{"formula": "PdNiAuIn", "sg": "Pmmm", "xc": "rev-vdW-DF2", "volume [Å³ per atom]": 15.7}
{"formula": "Y2Zn15Al2", "sg": "R-3m", "xc": "r2SCAN meta-GGA", "volume [Å³ per atom]": 15.6}
{"formula": "Ca3AgIn12", "sg": "P4/mmm", "xc": "r2SCAN meta-GGA", "volume [Å³ per atom]": 25.1}
{"formula": "Pb2ZnWO6 (lead zinc tungstate)", "sg": "I4/m", "xc": "GGA-PBEsol", "volume [Å³ per atom]": 12.6}